ZnMoZrHf (space group P4mm), vanadium dopant on a Zr site, site fraction 1/8; DFT (PBEsol); density of states within about 0.4 eV of the Fermi level 0.826 states/eV per atom
Sn2Pt9Sc (space group P4/mmm), neutral Pt vacancy defect (site 4 of 4), periodic cell with 24 atoms; r2SCAN meta-GGA; density of states within about 0.4 eV of the Fermi level 0.431 states/eV per atom
Cu3AsS2Se2 (space group Fmm2); r2SCAN meta-GGA; density of states within about 0.4 eV of the Fermi level 0.277 states/eV per atom
Ir3Fe (space group Pm-3m), Mg dopant on a Fe site, site fraction 1/8; r2SCAN meta-GGA; density of states within about 0.4 eV of the Fermi level 0.912 states/eV per atom; spin polarisation near the Fermi level 21.37 %; largest spin moment on one atom 3.241 μB
ZnHf2N (space group R-3m); r2SCAN meta-GGA; density of states within about 0.4 eV of the Fermi level 0.355 states/eV per atom
Sn2Fe (space group Fmmm); DFT-LDA; density of states within about 0.4 eV of the Fermi level 0.654 states/eV per atom; largest spin moment on one atom 1.635 μB [expt.: Sn2Fe (tetragonal, I4/mcm): ordered moment = 1.6 μB (for Fe, neutron diffraction)]
ordered NbSe0.5S1.5 (space group P-3m1); rev-vdW-DF2; density of states within about 0.4 eV of the Fermi level 0.537 states/eV per atom
Zr5P2Se4 (space group C2/m), Pb substituting for Zr (site 1 of 3), 1 in 15; HSE06+D3(BJ); density of states within about 0.4 eV of the Fermi level 0.323 states/eV per atom